First-principles data

compound & symmetry & case & functional & remark & result \\
\hline
SrInSnH & P3m1, trigonal & - & r²SCAN+rVV10 shifted to the HSE06 gap & - & ordinary index n$_o$ at 589 nm (E ⊥ c) 5.12; refractive index for 589 nm light polarised parallel to the c-axis 4.32 \\
Sr$_2$Pd$_3$InSn$_4$ & P-4m2, tetragonal & - & DFT (r2SCAN) & - & formation energy -0.7 eV/atom \\
Sr$_3$CrNb$_2$O$_9$ & P-3m1, trigonal & - & r²SCAN+U & has imaginary modes; without LO-TO splitting & highest phonon wavenumber at q = 0 (without LO–TO splitting) 798 1/cm \\
In substituting for Si at the Er$_3$Si$_5$(0001)/Si(111) interface & - & incorporated dose: 1.3x10^14 at/cm2 & DFT (r2SCAN) & an idealized interface; this method failed its lab check & ΔΦ$_{Bn}$ (doped − undoped) 0.19 eV \\
Zn$_4$O$_3$S & I-42m, tetragonal & holes & r²SCAN with spin–orbit coupling & - & thermoelectric power at 900 K and a carrier density of 1e+18 cm⁻³ 811 uV/K; thermoelectric power at 900 K and a carrier density of 1e+19 cm⁻³ 619 uV/K; thermoelectric power at 900 K and a carrier density of 1e+20 cm⁻³ 422 uV/K; thermoelectric power at 900 K and a carrier density of 1e+21 cm⁻³ 229 uV/K \\
AgZn$_3$Al$_4$ & C2/m, monoclinic & - & DFT (r2SCAN) & - & K$_0$ 91 GPa \\
Li$_2$Cu$_3$(SeO$_3$)$_2$(SeO$_4$)$_2$ & C2/c, monoclinic & - & DFT (r2SCAN) & - & formation energy -1.0 eV/atom \\
ScAuAl$_4$Ge$_2$ & R-3m, rhombohedral & - & DFT (r2SCAN) & - & stiffness coefficient c$_{11}$ 173 GPa; stiffness coefficient c$_{12}$ 71.4 GPa; stiffness coefficient c$_{13}$ 47.2 GPa; stiffness coefficient c$_{33}$ 162 GPa; stiffness coefficient c$_{44}$ 52.3 GPa; stiffness coefficient c$_{14}$ 10.0 GPa \\
CsCu$_2$Sc$_3$Te$_6$ & C2/m, monoclinic & holes & HSE06 with spin–orbit coupling & - & maximum power factor per unit relaxation time (PF/τ) at 300 K 2.8 ×10¹⁰ W/(m K² s); maximum power factor per unit relaxation time (PF/τ) at 600 K 7.3 ×10¹⁰ W/(m K² s); maximum power factor per unit relaxation time (PF/τ) at 900 K 13 ×10¹⁰ W/(m K² s) \\
KNiGa2(PO4)3·2H2O & C2/c, #15 & evaluated at temperature T = 300 K & r²SCAN+U & - & phonon thermal conductivity parallel to c 1.6 W m⁻¹ K⁻¹ \\
MgSiAsP & Cc, monoclinic & Si vacancy, growth conditions giving the lowest defect formation energy & r²SCAN with HSE06 band edges & further charges may be stable & formation energy with the Fermi level at midgap 2.50 eV \\
MnFeB & C2/m, monoclinic & (1-11) surface & DFT (r2SCAN) & - & surface energy σ 2.7 J/m^2 \\